Computed values

PBEsol gives NaPbO2 (P4/mmm) a volume of the unit cell (4 atoms) of 54.84 Å³. r2SCAN+D4 predicts that SiSe (Cmc21) has a unit cell volume (8 atoms) of 196.9 Å³ and a volume per atom of 24.61 Å³. r²SCAN predicts that SmCrB4 (Pbam) has a volume of the conventional unit cell of 245.8 Å³ and a number of atoms in the cell of 24. EAM (force field) gives Cu3Ta (P4/mmm) (remark: doubtful) a conventional cell volume of 49.88 Å³ and a number of atoms in the cell of 4. PBEsol predicts that 2H-SiGe has a unit cell volume of 85.70 Å³, a number of atoms in the cell of 4 and a volume per atom of 21.42 Å³. LDA predicts that Zn2BeCdS4 (P3m1) has a cell volume V of 148.3 Å³ and a number of atoms in the cell of 8. r2SCAN+D3(BJ) gives Sb4As2S3Se6 (P-1) a unit cell volume (15 atoms) of 378.1 Å³. PBE+rVV10L gives Ag (Im-3m) a volume of the conventional unit cell (2 atoms) of 35.13 Å³. rVV10 predicts that HfTe2 (P63mc) has a conventional cell volume of 191.3 Å³ and a number of atoms in the cell of 6. PBE gives C16 NiZr2 (I4/mcm) a volume of the unit cell (12 atoms) of 221.4 Å³ and a volume per atom of 18.45 Å³. HSE06 predicts that Ni4Cr (I4/m) has a volume of the conventional unit cell (10 atoms) of 104.3 Å³ and a volume per atom of 10.43 Å³. PBEsol gives Ge5C3 (P-43m) a volume of the unit cell of 115.4 Å³ and a number of atoms in the cell of 8. PBEsol predicts that Al6WTa (C2/m) has a cell volume V of 244.6 Å³ and a number of atoms in the cell of 16. MACE-MPA-0 (machine-learned potential) gives Ba2IrCuO6 (I4/m) a unit cell volume (Z = 2) of 281.1 Å³. r²SCAN predicts that MoSc2Ba3O9 (P-3m1) has a unit cell volume (15 atoms) of 209.4 Å³ and a volume per atom of 13.96 Å³. SCAN gives Li5PSe (P4/mmm) a conventional cell volume of 105.7 Å³, a number of atoms in the cell of 7 and a volume per atom of 15.11 Å³. HSE12s gives Cu2ScIn (Immm) a unit cell volume (8 atoms) of 132.4 Å³. PET-OMat-S (machine-learned potential) gives Ni4AgS8 (F-43m) a cell volume V (Z = 4) of 917.9 Å³. PBEsol predicts that Sc5SiSe2S2 (C2/m) has a unit cell volume (20 atoms) of 373.0 Å³. r2SCAN+U gives CoZnB2O5 (P-1) a cell volume V of 174.8 Å³ and a number of formula units Z of 2. rev-vdW-DF2 gives Sn3Nb2S7Se3 (Cm) a unit cell volume of 705.1 Å³ and a number of atoms in the cell of 30. HSEsol predicts that Co5Ti6 (Immm) has a unit-cell volume of 288.4 Å³ and a number of atoms in the cell of 22. r²SCAN gives Sc2Sr2O5 (C2/m) a volume of the conventional unit cell of 252.0 Å³ and a number of formula units Z of 2. r²SCAN gives Co4Fe2MnTi (I4/mmm) a unit-cell volume (16 atoms) of 191.7 Å³.